Calculated properties

compound & symmetry & system & method & MFA Curie temperature from a fit to magnetic orderings calculated with HSE06 [K] & θ$_{CW}$ (HSE06, fit to magnetic configurations) [K] & HSE06 spin-wave bandwidth from exchange constants fitted to magnetic orderings [meV] & spin stiffness D (HSE06, fit to magnetic orderings) [meV Å²] \\
\hline
cubic Sr$_3$V$_5$O$_{12}$ & #230 & transition: Curie & HSE06 fit to orders & 101 & 93 & 75 & 75 \\